MnGeN2 [R-3m] / v2-sregTM (remark: not the ground state) / total magnetic moment: 0.00 μB per formula unit
KPb3 [Pm-3m] / r2SCAN meta-GGA / total magnetic moment: 0.00 μB per formula unit
RbNbO3 [P4mm] / r²SCANh / total magnetic moment: 0.00 μB per formula unit
Heusler MnPd2Ge / DFT (PBEsol) / total magnetic moment: 4.05 μB per formula unit
Li2Pt2Sn [P-3m1] / r²SCAN+rVV10 / total magnetic moment: 0.00 μB per formula unit
Cs3RbAl4Cl16 [P-4] / r2SCAN meta-GGA / total magnetic moment: 0.00 μB per formula unit
Ba3AlO4 [I4/mcm] / r2SCAN meta-GGA (remark: the magnetic order is undecided) / total magnetic moment: 0.8 μB per formula unit
CsCuF5 [Immm] / r2SCAN meta-GGA / total magnetic moment: 0.00 μB per formula unit
Ni5Pd3Ag2 [C2] / r2SCAN meta-GGA (remark: another spin order may be lower) / total magnetic moment: 4.74 μB per formula unit
Ni4Rh2Cu3 [C2/m] / r2SCAN meta-GGA / total magnetic moment: 4.66 μB per formula unit
AgFeSi2O6 [C2/c] / PBE+U / total magnetic moment: 0.00 μB per formula unit
CoRhPtNi [Pmmm] / DFT (PBEsol) (remark: another spin order may be lower) / total magnetic moment: 3.78 μB per formula unit